Simulation summary

Q: What does r2SCAN give for titanium diantimonide [Pnma, orthorhombic]?
A: The reflectance at a wavelength of 450 nm is 57 %, the reflectance at a wavelength of 550 nm is 57 %, the reflectance at a wavelength of 633 nm is 56 % and the reflectance at a wavelength of 650 nm is 56 %.

Task: estimate the optB88-vdW result for InSb3STeSe4 [Cm, monoclinic] (remark: doubtful: it includes the strain energy of another functional's geometry).
Answer: energy relative to the composition-weighted average of InSb3STe5 and InSb3SSe5 in their Cm forms -0.803 meV per atom

Task: estimate the r²SCAN+U result for Mn2GaCr3O8 [R-3m].
Answer: hole eff. mass (ab plane) 2.5 m₀ and hole effective mass along the c axis 0.88 m₀

Q: What does r2SCAN give for Al6AuSr [P4/mmm, tetragonal]?
A: The unscreened plasma frequency is 4.4 eV, the Fermi-surface rms of the electron group velocity is 0.80 ×10⁶ m/s, the spin-summed density of states at the Fermi energy is 0.23 per eV per atom, the total e–ph coupling constant is 0.29, the electron–phonon transport coupling constant λtr is 0.29 and the phonon energy at which the cumulative transport electron-phonon coupling reaches half its total is 27 meV.

Q: What does r2SCAN give for Sn2PtIrLa [P4/nmm, tetragonal]?
A: The total DOS at the Fermi energy calculated with SOC is 0.60 per eV per atom.

Q: What does r²SCAN+rVV10 give for VAtO5 [Cc, monoclinic]?
A: The electron effective mass me* along the c direction is 0.35 m₀ and the b-axis electron effective mass is 0.95 m₀.

Q: What does r2SCAN give for SnZr5Sb2 [I4/mcm, tetragonal]?
A: The Vzz at the Sn nucleus is 14.4 ×10²¹ V/m², the tin electric field gradient (EFG) asymmetry parameter is 0.00, the Vzz at the Sb nucleus is 13.2 ×10²¹ V/m², the antimony electric field gradient (EFG) asymmetry parameter is 0.68, the magnitude of CQ(Sb) is 173 MHz and the highest-frequency Sb NQR line is 48.3 MHz.

Q: What does PBEsol give for Ni3Mo3AlTi5 [Cmm2, orthorhombic]?
A: The S-wave velocity of the polycrystalline material is 2.712 km/s and the Debye temperature from elastic constants is 376.4 K.

Task: estimate the r²SCAN+rVV10 result for GeTeSe4 [P21/c].
Answer: theoretical density 4.58 g/cm^3, energy above the convex hull of competing phases 68 meV per atom and crystal binding energy relative to isolated atoms 2.98 eV per atom

In experiments on PbSe (Fm-3m), the refractive index is 4.59 (at 3000 nm, 298 K, reflection coefficient) and the refractive index is 4.75 (at 10000 nm, 300 K).
Q: What does r²SCAN+rVV10 shifted to the HSE06 gap give for lead(II) selenide [P6_3/mmc, hexagonal]?
A: The no(589 nm) is 4.68 and the refractive index at 589 nm for light polarized along c is 6.38.

Task: estimate the r2SCAN result for ordered BaMg2Sn1.5Ge0.5 [P-4m2, tetragonal].
Answer: average interband ε₂ between 800 and 2500 nm 9.1

Task: estimate the r2SCAN result for Ca10P6O24S [P-3, trigonal].
Answer: Vzz at the P nucleus -0.64 ×10²¹ V/m², phosphorus electric field gradient (EFG) asymmetry parameter 0.88, Vzz at the S nucleus 4.90 ×10²¹ V/m², sulfur electric field gradient (EFG) asymmetry parameter 0.00, magnitude of CQ(S) 8.23 MHz and highest-frequency S NQR line 4.11 MHz

Task: estimate the PBEsol result for SnBa2Te3 [C2/c, monoclinic] (under biaxial strain of -0.75% in the (001) plane).
Answer: elastic strain energy 0.917 meV per atom and avg. in-plane stress (+ = tension) -0.463 GPa

Task: estimate the r2SCAN result for interstitial O at the PtSi(110)/Si(111) interface (1.3×10¹⁴ cm⁻²) (remark: another sort of site lies lower; a lone dopant may differ; an idealized interface; this method failed its lab check).
Answer: segregation energy from bulk Si -1.06 eV, impurity segregation energy (interface minus bulk PtSi) -2.97 eV, partition energy in PtSi relative to Si 1.91 eV and n-SBH shift relative to the undoped interface -0.06 eV

Task: estimate the PBEsol result for ordered Mg0.5Zn0.25Cd0.25Te [Pm, monoclinic] (under biaxial strain of +2.4% in the (001) plane).
Answer: wavenumber of the lowest-lying optical phonon at the Brillouin zone centre (negative if imaginary) 34.32 cm^-1

Q: What does PBEsol give for NbScMg2O6 [R3, rhombohedral]?
A: The elastic tensor component C13 is 97.33 GPa, the elastic tensor component C33 is 255.6 GPa, the elastic tensor component C44 is 82.36 GPa, the Voigt-Reuss-Hill Poisson ratio ν_VRH is 0.282, the polycrystalline longitudinal sound velocity is 8.004 km/s and the S-wave velocity of the polycrystalline material is 4.413 km/s.